Task: estimate the DFT-r2SCAN result for orthorhombic ZrCu (#62).
Answer: ω_p 2.48 eV, v_F,rms 2.75 ×10⁵ m/s, resistivity–mean free path product (ρλ) 23.5 ×10⁻¹⁶ Ω m², minimum plasma frequency 2.17 eV, Drude plasma energy (maximum over directions) 2.70 eV and electrical resistivity times electron mean free path (ρ·λ) for transport along the best axis 19.6 ×10⁻¹⁶ Ω m²

Task: estimate the r2SCAN+rVV10 result for orthorhombic BaYAgSeS2 (#63) (remark: without LO-TO splitting).
Answer: highest-frequency Γ mode without LO–TO splitting 278 cm-1

Task: estimate the DFT-r2SCAN result for CaPtIn3 (I4mm).
Answer: unscreened plasma energy of the conduction electrons 5.96 eV, minimum unscreened ħω_p over polarizations 5.83 eV, first (lowest) plasmon energy 11.45 eV, plasmonic FOM (−Re ε/Im ε) at 633 nm 0.18, solar absorptance α_s (opaque) 36 % and T_vis of a 10 nm film 25 %

Task: estimate the HSE06 with spin–orbit coupling result for hexagonal BaCuAs (#187).
Answer: intrinsic a-axis conductivity normalised by the relaxation time τ at 600 K 0.10 ×10¹⁸ per Ω m s, intrinsic a-axis conductivity normalised by the relaxation time τ at 900 K 1.0 ×10¹⁸ per Ω m s, undoped electrical conductivity over relaxation time along the c axis at 600 K 0.027 ×10¹⁸ per Ω m s and undoped electrical conductivity over relaxation time along the c axis at 900 K 0.27 ×10¹⁸ per Ω m s

Task: estimate the DFT-r2SCAN result for amorphous Co85Hf15 (remark: a learned potential made the glass).
Answer: c_v (harmonic, 100 K) 0.194 kJ/(kg K), c_v (harmonic, 150 K) 0.251 kJ/(kg K), c_v (harmonic, 200 K) 0.279 kJ/(kg K), c_v (harmonic, 250 K) 0.294 kJ/(kg K), c_v (harmonic, 300 K) 0.302 kJ/(kg K) and c_v (harmonic, 400 K) 0.311 kJ/(kg K)

Q: What does r2SCAN+rVV10 give for chalcopyrite lithium indium ditelluride?
A: The pressure coefficient of the band gap dE_g/dP is 88.9 meV/GPa, the calculated dE_g/d ln V is -2.47 eV, the calculated volume deformation potential of the minimum direct band gap is -2.47 eV and the incompressibility K is 27.8 GPa.

Q: What does r2SCAN+rVV10 give for monoclinic Ba6PTe2Br3 (#12)?
A: The ω_p is 2.92 eV, the v_F,rms is 5.90 ×10⁵ m/s, the resistivity–mean free path product (ρλ) is 35.0 ×10⁻¹⁶ Ω m², the minimum plasma frequency is 2.73 eV, the Drude plasma energy (maximum over directions) is 3.04 eV and the electrical resistivity times electron mean free path (ρ·λ) for transport along the best axis is 32.9 ×10⁻¹⁶ Ω m².

Task: estimate the DFT-r2SCAN result for monoclinic NaInSTe (#9).
Answer: average nearest-neighbor distance at the 2-coordinate In site 2.483 angstrom

Task: estimate the r2SCAN+U+rVV10 result for monoclinic MnFe3In4O12 (#15).
Answer: ΔE_f -1.81 eV atom⁻¹

Q: What does DFT-r2SCAN give for filled skutterudite LaRu4P12?
A: The optical absorption per unit volume of a small spherical particle in water between 400 and 700 nm is 4.4 μm²/μm³ and the optical absorption per unit volume of a small spherical particle in water between 700 and 1350 nm is 1.7 μm²/μm³.

Task: estimate the DFT-r2SCAN result for CaCu3Rh4O12 (Im-3).
Answer: net magnetic moment μ 0.05 μ_B/atom

Q: What does r2SCAN+rVV10 give for orthorhombic Y4SnSe2S (#74)?
A: The total DOS at the Fermi energy calculated with SOC is 0.31 per eV per atom.

Q: What does r2SCAN+rVV10 give for orthorhombic Tl2B2S5 (#63)?
A: The E_above_hull is 8 meV per atom, the crystal binding energy relative to isolated atoms is 4.13 eV atom⁻¹, the theoretical density is 4.62 g/cc and the E_form (SOC) is -0.462 eV atom⁻¹.

Task: estimate the DFT-r2SCAN result for monoclinic La8Ir4Ag (#12).
Answer: V_zz at the Ag nucleus 6.47 ×10²¹ V/m² and quadrupole asymmetry parameter for silver 0.46

Task: estimate the DFT-r2SCAN result for cubic MnCuCoAl (#216).
Answer: Debye temperature from elastic constants 466.7 K

Task: estimate the r2SCAN+U shifted to the HSE06 gap result for BiMgCrO5 (P21/c).
Answer: calculated optical absorption onset relative to E_g 0.01 eV, direct absorption edge (α = 10 μm⁻¹) 1.97 eV, α_direct at λ = 589 nm 16 per μm and ideal solar cell efficiency for a 0.5 μm thick absorber with direct absorption only 18.7 %

Task: estimate the DFT-r2SCAN result for trigonal Mg6Sn2Ge (#164).
Answer: E_above_hull 14 meV per atom, crystal binding energy relative to isolated atoms 2.57 eV atom⁻¹, theoretical density 3.46 g/cc and E_form (SOC) -0.278 eV atom⁻¹

Q: What does DFT-r2SCAN give for cubic UIn3 (#221)?
A: The L* is 85, the redness (a*) is -1, the b* (CIELAB color) is 3 and the CIELAB chroma is 3.

Q: What does DFT-HSE06 give for trigonal ScLaAl2O6 (#164)?
A: The calculated VBM–CBM gap is 5.21 eV.

Task: estimate the PBE+D3 result for awaruite (FeNi3).
Answer: ΔE_f -0.08 eV atom⁻¹

Q: What does DFT-r2SCAN give for monoclinic Cu12Mo3O16(SO4)5 (#6)?
A: The calculated VBM–CBM gap is 0.50 eV.

Task: estimate the DFT-r2SCAN result for CuAu-type NbIr.
Answer: Nb 4d partial density of states at the Fermi level per eV per Nb atom 0.90 and Ir 5d partial density of states at the Fermi level per eV per Ir atom 0.41

Q: What does DFT-r2SCAN give for the (001) surface of YNi6Si6 (P-4b2) (ending in Y over 2 Si and, on the other side, ending in 2 Si over 2 Ni)?
A: The averaged surface energy E_surf is 1.64 J/m2 and the mean surface stress (f_xx + f_yy)/2 (tension positive) is 2.8 N/m.

Task: estimate the r2SCAN+U result for tetragonal CrMoO4 (#109).
Answer: valence-band effective DOS at 300 K 5.5e+19 per cm³, VB1–VB2 splitting in the spin channel of the VBM 0.33 eV and energy distance to the opposite-spin VBM 1.20 eV